In₂O in P3̄m1 was studied in r²SCAN+rVV10, where its density of states within about 0.2 eV of the Fermi energy equals 0.184 states/eV per atom and its ⟨vF⟩ equals 6.858 10⁵ m/s.
Within r2SCAN meta-GGA, Nb2ZnAl3 in R-3m is found to have a ρ of 5.966 g/cm³, a mean distance to the closest neighbouring atom of 2.656 Å, a unit-cell edge length a of 5.135 Å, a lattice parameter c of 12.14 Å and a mean distance between the zinc site and the 6 closest atoms of 2.509 Å.
Within r2SCAN meta-GGA, hole self-trapping in Au₂O₁₁Se₄ in C2/c is found to have a self-trapping energy of 0.32 eV, a level position above the VBM of 1.04 eV, a lattice deformation energy of 0.72 eV and a hopping barrier of 0.07 eV.
A substitutional Al impurity at the Sn site in O₃SnSr in Cmcm (in the growth that favours it most) was studied in r²SCAN with HSE06 band edges (remark: further charges may be stable), where its defect formation energy at mid-gap equals 1.71 eV.
MnNiSe₂ (101̄0) in P3̄m1 (outermost layer Se, subsurface NiMn, from the bulk band edges) was studied in HSE06 hybrid DFT, where its surface electron affinity equals 4.56 eV.
Within HSE06 hybrid DFT, Co₃Se₁₂Ta₄ in P1̄ is found to have a theoretical min. direct gap of 0.39 eV and a theoretical Eg (with SOC) of 0.36 eV.
C₁₀H₉BrO₂ in P1̄ was studied in r²SCAN+rVV10, where its density of states effective mass for electrons equals 3.5 m_e, its 300 K effective density of conduction-band states NC equals 1.6e+20 per cm³, its energy of the next conduction band above the lowest one equals 0.21 eV, its hole effective mass mp* equals 3.9 m_e, its hole DOS effective mass equals 9.0 m_e and its effective density of states at the valence band edge at 300 K equals 6.8e+20 per cm³.
Within r²SCAN+U, GaInO₆V₂ in Pna2₁ is found to have a magnetic moment of 0.00 μB/atom.
Within r2SCAN meta-GGA, a dilute Sn solute in Mn2Co2Al7 in C2/m (remark: it replaces Al; with a chemical potential of -0.24 eV for the replaced atom) is found to have a ΔH_sol (elemental solute reference) of 0.82 eV.
Ni₂SiV in P2₁/m (at 10 GPa) was studied in r2SCAN meta-GGA, where its unit-cell edge length a equals 4.837 Å, its unit-cell parameter b equals 3.698 Å, its lattice parameter c equals 5.091 Å, its ρ equals 7.436 g/cm³, its mean distance to the closest neighbouring atom equals 2.315 Å and its shortest bond length from Ni to its first coordination sphere equals 2.233 Å.
Ca3Ni4Ge2 in C2/m was studied in r2SCAN meta-GGA, where its plasma frequency ωp equals 3.73 eV, its RMS Fermi velocity equals 4.37 ×10⁵ m/s, its bulk resistivity × electron mean free path equals 18.1 ×10⁻¹⁶ Ω m², its minimum plasma frequency equals 1.32 eV, its largest principal value of ωp equals 5.71 eV and its electrical resistivity times electron mean free path (ρ·λ) for transport along the best axis equals 8.99 ×10⁻¹⁶ Ω m².
Al₇C₃N₃ in P6₃mc was studied in r2SCAN meta-GGA, where its F_vib(50 K) equals 91 meV atom⁻¹, its F_vib(100 K) equals 91 meV atom⁻¹, its F_vib(200 K) equals 87 meV atom⁻¹, its F_vib(298 K) equals 78 meV atom⁻¹, its F_vib(600 K) equals 19 meV atom⁻¹ and its F_vib(1000 K) equals -112 meV atom⁻¹.
C₂GeSbZr₄ in P6̄m2 was studied in r2SCAN meta-GGA, where its maximum ρλ over the transport axes equals 29.4 ×10⁻¹⁶ Ω m².
A random alloy of Ta1.25Nb0.75O5 in C2/c was studied in HSE06 hybrid DFT, where its Ec(k ≈ (0.17, 0.44, −0.08)) − E_VBM equals 4.41 eV, its energy gap to the conduction band edge at the zone-boundary point k = (0.5, 0.5, 0) equals 4.45 eV, its Ec(k ≈ (0, 0.56, 0)) − E_VBM equals 4.47 eV and its energy gap to the conduction band edge at the zone-boundary point k = (1, 0, 0) equals 4.62 eV.
Within r²SCAN+rVV10, a ferroelectric orthorhombic ZrO₂(110)/cubic BeSe(110) stack is found to have an ideal work of separation (W_sep) of 1.68 J m-2, a smallest cross-interface atomic separation of 1.60 Å and an interfacial dipole of -3.25 eV.
Within r2SCAN meta-GGA, AuPd₃Sn₆ in R3̄m is found to have a Re(ε) at 633 nm of -8.8 and an Im(ε) at 633 nm of 26.
Within r2SCAN meta-GGA, GaIrS₂Sn in Cm (remark: signs depend on the cell's orientation) is found to have an ionic Pockels coefficient r11 of -0.45 pm/V, an ionic Pockels coefficient r21 of -0.18 pm/V, an ionic Pockels coefficient r62 of 0.19 pm/V, an ionic Pockels coefficient r23 of 0.13 pm/V, an ionic Pockels coefficient r31 of 0.29 pm/V and an ionic Pockels coefficient r53 of 0.22 pm/V.
a Re contact on CdTe(001) was studied in r²SCAN with HSE06 band edges (remark: this method failed a lab check: a barrier's change between two contacts on one III–V crystal; this method failed a lab check: a barrier's change between two nitrides or other such compounds on Si or Ge), where its n-type barrier height equals 0.69 eV and its p-type barrier height equals 0.55 eV.
Within r²SCAN+rVV10, Ca₂SnTe₄ in Pnma is found to have a nearest-neighbour Sn–Te distance of 2.73 Å and a nearest-neighbour Ca–Te distance of 3.12 Å.
BFe₂O₁₂P₃ in P6₃/m was studied in r²SCAN+rVV10, where its atomization energy per atom equals 5.65 eV per atom.
AlCu₂InSSe₃ in P1 was studied in HSE06+SOC, where its ratio of electrical conductivity to relaxation time at 900 K without doping equals 0.00040 ×10¹⁸ per Ω m s.
Within r2SCAN meta-GGA, GaInO₆Ru₂ in R32 is found to have a theoretical electronic band gap of 0.10 eV.
The Mg–N complex (Mg_Zr–N_O) in baddeleyite (O₂Zr) was studied in r2SCAN meta-GGA (remark: the host may rearrange around N_O(+3)), where its pair binding energy (positive if bound) for (Mg_Zr-N_O)[3+] formed from Mg_Zr[0] + N_O[3+] equals 3.39 eV and its pair binding energy (positive if bound) for (Mg_Zr-N_O)[+] formed from Mg_Zr[2-] + N_O[3+] equals 2.51 eV.
Within HSE06 hybrid DFT, Be2SSe in I-42d (-3% biaxial strain in the (100) plane) is found to have a V/N of 15.0 Å³ per atom.
RbMg(NH)(NH2) in Pnma was studied in r²SCAN+rVV10, where its electric field gradient (EFG) Vzz at rubidium nuclei equals -5.96 ×10²¹ V/m², its electric field gradient asymmetry η at the rubidium nucleus equals 0.19, its magnitude of e²qQ/h at the Rb site equals 19.2 MHz, its frequency of the uppermost Rb NQR line equals 9.68 MHz, its electric field gradient (EFG) Vzz at magnesium nuclei equals 1.37 ×10²¹ V/m² and its electric field gradient asymmetry η at the magnesium nucleus equals 0.44.
Within r2SCAN meta-GGA, Sr2BiSbO6 in P21/c is found to have an elastic stiffness C46 of 7.9 GPa.
melt-quenched amorphous (TiO₂)₀.₈₈(ZrO₂)₀.₁₂ was studied in r²SCAN+rVV10 (remark: a learned potential made the glass), where its average Born dynamical charge of oxygen equals -2.68 e, its average Born dynamical charge of titanium equals 5.32 e and its average Born dynamical charge of zirconium equals 5.67 e.
Within DFT (PBEsol), TlSbTeO6 in P312 (-1% biaxial strain in the (0001) plane) is found to have a static dielectric constant ε0 of 11.2.
B₃Ba₃O₉Y in R3̄ was studied in r2SCAN meta-GGA, where its modulus of elasticity in shear equals 37.9 GPa, its modulus of elasticity equals 97.5 GPa, its Poisson ratio equals 0.29, its ρ equals 4.88 g/cm³, its K equals 75.8 GPa and its universal elastic anisotropy index equals 0.33.
Within HSE06+SOC, p-type transport in C₂H₆N₄NaO₄P in C2/c (remark: The holes are so heavy that they may hop rather than move in bands, which the calculation assumes) is found to have a thermopower S with 1e+18 carriers/cm³ at 300 K of 722 μV/K, a thermopower S with 1e+19 carriers/cm³ at 300 K of 523 μV/K, a thermopower S with 1e+20 carriers/cm³ at 300 K of 324 μV/K and a thermopower S with 1e+21 carriers/cm³ at 300 K of 123 μV/K.
Cl₆Te₄U in C2/m was studied in r²SCAN+rVV10, where its magnetic moment equals 0.18 μB/atom.
Within r²SCAN+rVV10, a tetragonal Cu₂CdSnS₄(001)/stannite Ag₂ZnSnS₄(001) stack is found to have an ideal work of separation (W_sep) of 0.973 J m-2, a smallest cross-interface atomic separation of 2.28 Å and an interfacial dipole of 0.326 eV.